When Y4PdAg2Al [R-3m] is calculated with r²SCAN, the mean Bader basin volume V_Bader of Y is 16.9 Å³, the mean Bader basin volume V_Bader of Pd is 31.1 Å³, the mean Bader basin volume V_Bader of Ag is 28.8 Å³ and the mean Bader basin volume V_Bader of Al is 29.3 Å³.